DFT results

* Sr3AcFe2O8 (Amm2): r2SCAN+U mean on-site force constant Φ$_{ii}$ of Sr 114 N/m, mean on-site force constant Φ$_{ii}$ of Fe 300 N/m, mean on-site force constant Φ$_{ii}$ of Ac 182 N/m, mean on-site force constant Φ$_{ii}$ of O 130 N/m
* La(CO3)(OH) (P212121): r2SCAN mean on-site force constant Φ$_{ii}$ of La 194 N/m, mean on-site force constant Φ$_{ii}$ of H 263 N/m, mean on-site force constant Φ$_{ii}$ of C 906 N/m, mean on-site force constant Φ$_{ii}$ of O 376 N/m
* Ba$_{2}$CuAsO (P2$_{1}$/m): r2SCAN+rVV10 mean on-site force constant Φ$_{ii}$ of Ba 76 N/m, mean on-site force constant Φ$_{ii}$ of Cu 85 N/m, mean on-site force constant Φ$_{ii}$ of As 95 N/m, mean on-site force constant Φ$_{ii}$ of O 74 N/m
* rhombohedral LaRbS2 (No. 166): r2SCAN+rVV10 mean on-site force constant Φ$_{ii}$ of Rb 35 N/m, mean on-site force constant Φ$_{ii}$ of La 126 N/m, mean on-site force constant Φ$_{ii}$ of S 77 N/m
* Li2CuSb (F-43m): r2SCAN mean on-site force constant Φ$_{ii}$ of Li 40 N/m, mean on-site force constant Φ$_{ii}$ of Cu 47 N/m, mean on-site force constant Φ$_{ii}$ of Sb 114 N/m
* Zr$_{2}$TiPd$_{4}$Sb$_{4}$ (I$\bar{4}$2m): r2SCAN mean on-site force constant Φ$_{ii}$ of Zr 176 N/m, mean on-site force constant Φ$_{ii}$ of Ti 134 N/m, mean on-site force constant Φ$_{ii}$ of Pd 148 N/m, mean on-site force constant Φ$_{ii}$ of Sb 148 N/m
* Sr$_{2}$MgBiSb (Cmc2$_{1}$): r2SCAN+rVV10 mean on-site force constant Φ$_{ii}$ of Sr 59 N/m, mean on-site force constant Φ$_{ii}$ of Mg 66 N/m, mean on-site force constant Φ$_{ii}$ of Bi 76 N/m, mean on-site force constant Φ$_{ii}$ of Sb 82 N/m
* BaAgB9O15 (R3c): r2SCAN mean on-site force constant Φ$_{ii}$ of Ag 56 N/m, mean on-site force constant Φ$_{ii}$ of Ba 70 N/m, mean on-site force constant Φ$_{ii}$ of B 633 N/m, mean on-site force constant Φ$_{ii}$ of O 451 N/m
* GaTeCl (Pnnm): r2SCAN+rVV10 mean on-site force constant Φ$_{ii}$ of Ga 157 N/m, mean on-site force constant Φ$_{ii}$ of Te 127 N/m, mean on-site force constant Φ$_{ii}$ of Cl 79 N/m
* Mn$_{4}$Al$_{3}$ (C2/m): r2SCAN mean on-site force constant Φ$_{ii}$ of Mn 110 N/m, mean on-site force constant Φ$_{ii}$ of Al 114 N/m
* Bi$_{2}$CoSnO$_{6}$ (P2$_{1}$/c): r2SCAN+U mean on-site force constant Φ$_{ii}$ of Bi 175 N/m, mean on-site force constant Φ$_{ii}$ of Co 139 N/m, mean on-site force constant Φ$_{ii}$ of Sn 394 N/m, mean on-site force constant Φ$_{ii}$ of O 146 N/m
* Cs$_{2}$PtTeO$_{6}$ (P$\bar{3}$m1): r2SCAN mean on-site force constant Φ$_{ii}$ of Cs 27 N/m, mean on-site force constant Φ$_{ii}$ of Pt 713 N/m, mean on-site force constant Φ$_{ii}$ of Te 680 N/m, mean on-site force constant Φ$_{ii}$ of O 218 N/m